DFT results

Task: estimate the PET-MAD-S 1.6 (machine-learned potential) result for Cd3Zn2S2Se3 (space group R3m).
Answer: cell volume (hexagonal axes, 30 atoms) 747.5 Å³ and volume per atom 24.92 Å³

Task: estimate the r2SCAN+rVV10 result for C16H9N3O2 (space group Cc).
Answer: cell volume 1182 Å³ and number of atoms in the cell 120

Q: What does HSE06+D3(BJ) give for Zn6Te5S (space group Cm)?
A: The cell volume (24 atoms) is 609.7 Å³ and the volume per atom is 25.40 Å³.

Task: estimate the DFT-PBE result for I5 Mg4 P1 (space group P-62m).
Answer: cell volume (Z = 1) 358.4 Å³

Task: estimate the DFT (r2SCAN) result for Hf2 Ni1 P2 (space group P63/mmc).
Answer: cell volume (Z = 2) 155.4 Å³

Q: What does PET-OMat-S (machine-learned potential) give for Ba1 Ca3 Sr2 (space group P4/mmm)?
A: The cell volume (Z = 1) is 296.4 Å³.

Task: estimate the r2SCAN+SOC result for Mo2 Ta2 W1 (space group Fmm2).
Answer: cell volume (20 atoms) 330.1 Å³

Task: estimate the hybrid DFT (HSE06) result for Nb1 O4 V1 (space group Pmc21).
Answer: cell volume 147.3 Å³ and number of atoms in the cell 12

Task: estimate the DFT-PBEsol result for In1 La1 N5 Sc3 (space group Imm2).
Answer: cell volume 258.3 Å³ and number of formula units Z 2

Q: What does hybrid DFT (HSE06) give for Li5AgAs2 (space group I-42d)?
A: The cell volume is 471.7 Å³ and the number of atoms in the cell is 32.

Q: What does r2SCAN+rVV10 give for chalcopyrite-type CuPN2?
A: The cell volume is 152.0 Å³ and the number of atoms in the cell is 16.

Q: What does r2SCAN+rVV10 give for CoO(OH) (space group Pnma)?
A: The cell volume is 113.9 Å³ and the number of formula units Z is 4.

Q: What does hybrid DFT (HSE06) give for As1 Bi1 Ca1 Yb1 Zn1 (space group Cmc21)?
A: The cell volume is 541.6 Å³ and the number of formula units Z is 4.

Task: estimate the DFT (r2SCAN) result for Co6 Ge6 Mg1 (space group P6/mmm).
Answer: cell volume 166.2 Å³ and number of formula units Z 1

Task: estimate the r2SCAN+U+rVV10 result for Fe1 H1 O2 (space group Pmc21).
Answer: cell volume 74.40 Å³ and number of formula units Z 2

Q: What does hybrid DFT (HSE06) give for Cr2 Ga1 O6 Rh1 (space group Pna21)?
A: The cell volume (Z = 4) is 411.2 Å³.

Task: estimate the PBE+U result for Be1 Fe2 O4 (space group Fd-3m).
Answer: cell volume 537.0 Å³ and number of formula units Z 8

Q: What does DFT (r2SCAN) give for H2 In1 O4 Tl1 (space group Pm)?
A: The cell volume is 85.20 Å³ and the number of formula units Z is 1.

Task: estimate the PET-OMat-S (machine-learned potential) result for Ir5 Sr1 (space group P6/mmm).
Answer: cell volume (6 atoms) 109.1 Å³

Task: estimate the DFT (r2SCAN) result for Co4 Fe1 Ni8 (space group I4/m).
Answer: cell volume 277.7 Å³ and number of atoms in the cell 26

Task: estimate the DFT (r2SCAN) result for β-CuAlO2.
Answer: cell volume (16 atoms) 175.7 Å³ and volume per atom 10.98 Å³

Q: What does DFT (r2SCAN) give for Ba16 Ga7 Nb8 O48 Sc1 (space group Fm-3m)?
A: The cell volume (320 atoms) is 4230 Å³.

Q: What does DFT (r2SCAN) give for ilmenite-type MgSiO3?
A: The cell volume (hexagonal axes) is 262.8 Å³ and the number of atoms in the cell is 30.

Task: estimate the PBE+D3(BJ) result for Hf2 S1 Se1 Te2 (space group P3m1).
Answer: cell volume 155.5 Å³, number of formula units Z 1 and volume per atom 25.92 Å³

Task: estimate the DFT (r2SCAN) result for In1 Ir2 Mg8 (space group Cm).
Answer: cell volume (Z = 2) 425.3 Å³ and volume per atom 19.33 Å³

Q: What does DFT (r2SCAN) give for Pd1 Ta2 (space group P4/nmm)?
A: The cell volume is 101.4 Å³, the number of atoms in the cell is 6 and the volume per atom is 16.91 Å³.

Task: estimate the hybrid DFT (HSE06) result for Na2 O4 Si1 Zn1 (space group Pc).
Answer: cell volume (16 atoms) 201.8 Å³ and volume per atom 12.61 Å³

Task: estimate the DFT-PBE result for Ca1 F2 (space group Fm-3m).
Answer: cell volume (12 atoms) 166.3 Å³ and volume per atom 13.86 Å³

Q: What does hybrid DFT (HSE06) give for Mn1 Pt1 Rh1 Sn1 (space group F-43m)?
A: The cell volume is 256.0 Å³ and the number of atoms in the cell is 16.

Q: What does DFT (LDA) give for rock-salt HfC?
A: The cell volume is 95.98 Å³ and the number of atoms in the cell is 8.

Task: estimate the r2SCAN+rVV10 result for TiSn6O8 (space group F-43m).
Answer: cell volume (Z = 4) 1181 Å³ and volume per atom 19.68 Å³

Task: estimate the PBE+U result for B4 Gd2 Ni5 (space group C2/m).
Answer: cell volume (Z = 2) 266.9 Å³